First-principles data

PbCuIrO5 [C2/c] by r2SCAN -> energy of formation -0.87 eV/atom